Formula, Space group, Case, Method, Remark, Result
AgSn5Sb4, I4/mmm, -, r2SCAN+rVV10, -, B0 59 GPa
orthorhombic distrontium silicide, -, -, r2SCAN, -, C11 46.7 GPa; C12 17.0 GPa; C13 18.0 GPa; C22 58.4 GPa; C23 23.4 GPa; C33 57.5 GPa
Sc6As5S, C2/m, -, r2SCAN, -, ΔHf -1.71 eV/atom
tetragonal Co2HfSi2, I4/mmm, -, LAK, -, density of states within about 0.4 eV of the Fermi energy 0.425 states/eV per atom
tetragonal La2MgAg4In3, P-4m2, -, r2SCAN, -, C11 83.2 GPa; C13 63.7 GPa; C33 79.6 GPa; C44 17.0 GPa; C66 18.5 GPa
NiSe2O5, Pbcn, -, r2SCAN+U, -, zz component of the Ni electric-field-gradient tensor in its principal axis system -1.51 ×10²¹ V/m²; ηQ(Ni) 0.19; Ni quadrupolar coupling constant CQ (absolute value) 5.91 MHz; maximum nickel nuclear quadrupole resonance (NQR) frequency 2.97 MHz; zz component of the Se electric-field-gradient tensor in its principal axis system -36.7 ×10²¹ V/m²; ηQ(Se) 0.49
trigonal Li3ScF6, P-3c1, -, r2SCAN, -, computed direct band gap 7.55 eV
hexagonal ZrPo, P6_3/mmc, -, rev-vdW-DF2, "doubtful: the average over energy may be far from the value at the Fermi level itself, and can even change the other way", density of states within about 0.2 eV of the Fermi energy 0.529 states/eV per atom
a-Ge31Sb37Te27Se5, -, -, r2SCAN+rVV10, a learned potential made the glass; this method failed its lab check; its conductivities tend to be low, Allen–Feldman (AF) thermal conductivity at room temperature 0.160 W/mK; Dth at room temperature 0.123 mm²/s
orthorhombic ZrV2C, Cmcm, -2.4% biaxial strain parallel to (010), v2-sregTM, -, computed bandgap energy 0.00 eV
orthorhombic Hf2AgAu, Pmma, -, r2SCAN, -, N_5d(EF) of Hf in states/(eV·Hf atom) 0.57; N_4d(EF) of Ag in states/(eV·Ag atom) 0.028; N_5d(EF) of Au in states/(eV·Au atom) 0.039
kagome Fe3Sn2, R-3m, -, r2SCAN, -, theoretical density 8.19 g/cm³; E_hull (compound itself excluded from the hull) 70 meV per atom; E_coh 4.03 eV/atom; D(EF) 0.53 per eV per atom